DFT results

Y2Ag3ZnAl4 (P-4m2) by DFT-r2SCAN -> energy above hull 52 meV/atom, cohesive energy 3.63 eV/atom, states at Fermi level 0.40 per eV per atom, unenhanced Sommerfeld coefficient 9.4 mJ/(mol K²), density 5.75 g/cm³
Y7SbS5 (Cmcm) by DFT-r2SCAN -> energy above hull 4 meV/atom, cohesive energy 5.52 eV/atom, states at Fermi level 0.57 per eV per atom, unenhanced Sommerfeld coefficient 17.6 mJ/(mol K²), density 5.02 g/cm³, formation energy with spin-orbit coupling -1.967 eV/atom
YNi4Sn6 (I-42m, no. 121) by DFT-r2SCAN -> energy above hull 89 meV/atom, cohesive energy 4.09 eV/atom, states at Fermi level 0.46 per eV per atom, unenhanced Sommerfeld coefficient 12.0 mJ/(mol K²), density 8.06 g/cm³, formation energy with spin-orbit coupling -0.242 eV/atom
YAm3Ti4O12 (P1, no. 1) by r²SCAN+U -> energy above hull 16 meV/atom, states at Fermi level 0.07 per eV per atom, unenhanced Sommerfeld coefficient 3.0 mJ/(mol K²), density 8.39 g/cm³, formation energy with spin-orbit coupling -3.392 eV/atom
Al2SbBi (I-42d, no. 122) by DFT-r2SCAN -> lowest optical phonon at the zone centre (negative if imaginary) 54.67 cm⁻¹, mean linear thermal expansion coefficient at 300 K 4.612 10⁻⁶/K, mean Grüneisen parameter at 300 K 0.561, heat capacity at constant pressure at 300 K 91.96 J/(mol K), entropy at 298.15 K 140.56 J/(mol K)
Hf2PdCu2 (I4/mmm) by PBEsol+DMFT -> electronic heat capacity coefficient γ 11.475 mJ/(mol K²)
Co3Pt5 (Cmmm, no. 65) by DFT-r2SCAN -> vibrational entropy (50 K) 29.6 J/(mol K), vibrational entropy (100 K) 101.6 J/(mol K), vibrational entropy (200 K) 214.4 J/(mol K), vibrational entropy (298 K) 289.6 J/(mol K), vibrational entropy (600 K) 425.6 J/(mol K), vibrational entropy (1000 K) 526.4 J/(mol K)
LaRuGe2Si (I4mm) by DFT-r2SCAN -> energy above hull 66 meV/atom, cohesive energy 5.20 eV/atom, states at Fermi level 0.37 per eV per atom, unenhanced Sommerfeld coefficient 4.35 mJ/(mol K²), density 7.10 g/cm³